| crystal | symmetry | case | functional | remark | result |
|---|---|---|---|---|---|
| C4H8CuF2N2O2 | P21/c | - | HSE06 | - | calculated smallest direct gap 3.94 eV |
| CdCu2GeTe2S2 | C2 | Sb substituting for Ge | HSE06 | - | (+/0) defect level above the top of the valence band 0.61 eV; donor ionization energy (+/0) 0.43 eV; acceptor ionization energy (0/−) 0.85 eV; (0/−) defect level below the bottom of the conduction band 0.19 eV |
| HgNa2SiSeTe3 | Cm | - | r2SCAN | - | calculated energy gap 0.52 eV |
| Rb4ScNp3Te8 | R-3m | - | r2SCAN+rVV10 | - | n(Rb 4p) per atom summed over filled states 6.0; occupied Rb 4p band centre relative to the VBM -11.75 eV; n(Sc 3d) per atom summed over filled states 1.6; occupied Sc 3d band centre relative to the VBM -2.29 eV; n(Np 6d) per atom summed over filled states 1.9; n(Np 5f) per atom summed over filled states 4.2 |
| Ti3La2BaO10 | Cmcm | - | r2SCAN | - | distance to the convex hull 0.0 meV per atom; energy of cohesion 6.84 eV/atom; mass density 5.60 g/cm^3 |
| YP7 | P21/c | CB electrons | HSE06 with spin–orbit coupling | - | Seebeck coefficient α for a doping density of 1e+18/cm³ at 900 K -615 μV/K; Seebeck coefficient α for a doping density of 1e+19/cm³ at 900 K -479 μV/K; Seebeck coefficient α for a doping density of 1e+20/cm³ at 900 K -283 μV/K; Seebeck coefficient α for a doping density of 1e+21/cm³ at 900 K -102 μV/K |
| BaAsSe2 | C2 | - | r2SCAN with spin–orbit coupling | - | intrinsic electrical conductivity divided by the relaxation time at 900 K 0.0019 ×10¹⁸ per Ω m s |
| ZnRh2NiSc4 | R-3m | - | r2SCAN | - | n(Zn 3d) per atom summed over filled states 9.9; normalized first moment of the occupied Zn 3d projected density of states about E_F -7.52 eV |
| Na2NiSe2O6 | P-3 | - | r2SCAN+U | - | m* of holes parallel to the (001) plane 6.4 m0; hole effective mass along the c axis 2.4 m0 |
| BaSrSe2O8 | R-3 | - | r2SCAN | - | Fröhlich α (electrons) 3.93; polaron binding energy for electrons 140 meV; polaron effective mass m*_p (electron) 1.4 m0; Fröhlich coupling constant α for holes 9.78; average ħω_LO 34 meV |
| Ni(N2H4)3(NO3)2 | P-3c1 | - | r2SCAN+rVV10 | without LO-TO splitting | highest Γ-point phonon frequency 3448 cm-1 |
| LiFr2As | Cmcm | - | r2SCAN+rVV10 | - | electron effective mass along the a axis 0.15 m0; electron mass parallel to the b-axis 0.16 m0; m_e*[001] 0.16 m0 |
| rhenium pentafluoride | C2/c | - | r2SCAN+rVV10 shifted to the HSE06 gap | - | static refractive index n(0) 1.73; high-frequency relative permittivity 2.98; real part of the complex refractive index at 589 nm 1.77; Δn (long-wavelength limit) 0.047; Δn(589 nm) 0.040; threshold energy for direct absorption of 1 per micrometer 2.78 eV |
| GaTi2Hf | Cmcm | - | r2SCAN | - | n(Ga 4p) per atom summed over filled states 2.7; normalized first moment of the occupied Ga 4p projected density of states about E_F -2.02 eV |
| Ca3Sr2P4 | P21/c | - | r2SCAN with spin–orbit coupling | The undoped crystal's own electrons and holes change the coefficient by 10 μV/K or more up to 10¹⁹ per cm³ at 900 K, and the second set's often at heavier doping and lower temperature too. Those values hang on the gap, and on giving electrons and holes the same relaxation time. r2SCAN usually makes a gap too narrow. HSE06 gives these bands a gap of 1.53 eV | Seebeck coefficient S of the undoped material at 600 K -160 μV/K; Seebeck coefficient S of the undoped material at 900 K -182 μV/K |
| TaWS2Te2 | P3m1 | -3.6% biaxial strain in the (0001) plane | OFR2 | - | calculated energy gap 0.00 eV |